Simulation summary

Calculations on AuCrO₂ [C2/m, No. 12] with rSCAN yield a net moment per formula unit of 0.00 μB.

With DFT-r2SCAN, we obtain for Fe₂CoSnC [Cmmm, No. 65] a net moment per formula unit of 0.00 μB.

With DFT-r2SCAN, we obtain for Re₃CoOs [Ama2, No. 40] a net moment per formula unit of 0.00 μB.

With DFT-r2SCAN, we obtain for LaScS₃ [Cmcm, No. 63] a net moment per formula unit of 0.00 μB.

With DFT-HSE06, we obtain for KNaGa2O4 [P2221] a net moment per formula unit of 0.00 μB.

Calculations on Li2PtGa [F-43m] with r2SCAN+rVV10 yield a net moment per formula unit of 0.00 μB.

Calculations on ZnGa₂VO₆ [C2/c, No. 15] with r2SCAN+U yield a net moment per formula unit of 1.0 μB.

With DFT-r2SCAN, we obtain for Hg₂Ta₂O₇ [Fd3̄m, No. 227] a net moment per formula unit of 0.00 μB.

With r2SCAN+rVV10, we obtain for HfRh3C [Pm-3m] (remark: the magnetic order is undecided) a net moment per formula unit of 0.3 μB.

With r2SCAN+rVV10, we obtain for In7AlAs8 [F-43m] a net moment per formula unit of 0.00 μB.

With DFT-r2SCAN, we obtain for NaAuGe [Imm2, No. 44] a net moment per formula unit of 0.00 μB.

Calculations on VPd₁₂Al₃ [P4/mmm, No. 123] with DFT-r2SCAN yield a net moment per formula unit of 0.00 μB.